Formula & Symmetry & Functional & Remark & Piezoelectric strain coefficient (d15) [pC/N] & Piezoelectric strain coefficient (d24) [pC/N] & Piezoelectric strain coefficient (d31) [pC/N] & Piezoelectric strain coefficient (d32) [pC/N] & Piezoelectric strain coefficient (d33) [pC/N] \\
\hline
Al$_{5}$O$_{9}$B & Cmc2$_{1}$ & r²SCAN & signs depend on the cell's orientation & 0.2 & 1.3 & -0.1 & 0.9 & -0.9 \\